KZnCoH6 [P312] (at 5 GPa) was studied in HSE06, where its calculated direct gap Eg,dir equals 3.666 eV. LaRuIrB2 [I-4m2] was studied in r2SCAN, where its ΔEf equals -0.7 eV per atom.